| Compound | Space group | Functional | Lattice constant a [Å] | Lattice constant b [Å] | Lattice constant c [Å] | Density [g/cm³] | Mean distance to the nearest neighbour [Å] |
|---|---|---|---|---|---|---|---|
| BeSiSb2 | Amm2 | r2SCAN meta-GGA | 8.271 | 8.229 | 11.63 | 4.711 | 2.488 |